r²SCAN+rVV10 gives C16H18ClNO3 (space group P-1) a unit cell volume (Z = 2) of 734.8 Å³.